{"compound": "thallium bismuth diselenide", "space_group": "R3m", "method": "evGW0@r²SCAN", "theoretical energy gap [eV]": 0.90}